GGA-PBE predicts that Mg2LaSr in Fm-3m has a unit cell volume (16 atoms) of 540.0 Å³. GFN1-xTB (tight binding) predicts that 2H-NbS2 in P63/mmc (remark: doubtful: it relaxed to a cell whose proportions differ from the given one's by over 8%) has a unit cell volume of 93.54 Å³ and a number of atoms in the cell of 6. PET-OMat-S (machine-learned potential) gives V2WO8 in P2 a unit cell volume of 146.0 Å³ and a number of formula units Z of 1. AM05 gives Sn2Cu3Ag3 in Pmm2 a unit cell volume (8 atoms) of 130.8 Å³ and a volume per atom of 16.35 Å³. WC predicts that Ni2AsBr in P-6m2 has a unit cell volume (Z = 1) of 61.95 Å³ and a volume per atom of 15.49 Å³. r²SCAN gives BeRe3Mo3Si2 in P-62m a unit cell volume of 121.5 Å³ and a number of formula units Z of 1. GGA-PBEsol predicts that Ag9Pd5 in P3m1 has a unit cell volume of 221.6 Å³ and a number of atoms in the cell of 14. PET-MAD-S 1.6 (machine-learned potential) gives magnesium metastannate (MgSnO3) in Pnma a unit cell volume (20 atoms) of 219.3 Å³. r²SCAN gives Cu2ZrAs2 in Cmcm a unit cell volume (Z = 4) of 315.2 Å³. LDA gives Pd2AsTe3Se3 in R3 a unit cell volume (hexagonal axes, Z = 3) of 583.2 Å³ and a volume per atom of 21.60 Å³. LDA gives indium(III) telluride (In2Te3) in Imm2 a unit cell volume of 337.2 Å³ and a number of atoms in the cell of 10. r²SCAN predicts that IrRu3Bi4O14 in R-3m has a unit cell volume (hexagonal axes) of 825.7 Å³ and a number of formula units Z of 3. GGA-PBEsol predicts that Bi2MgBa2 in Ibam has a unit cell volume (Z = 4) of 771.3 Å³. r²SCAN gives InTi2C MAX phase a unit cell volume of 120.1 Å³ and a number of atoms in the cell of 8. revTPSS predicts that PtV3N in Pm-3m has a unit cell volume of 59.43 Å³ and a number of formula units Z of 1. GGA-PBEsol predicts that ZrTiPb2O6 in P4/mcc has a unit cell volume (20 atoms) of 260.0 Å³.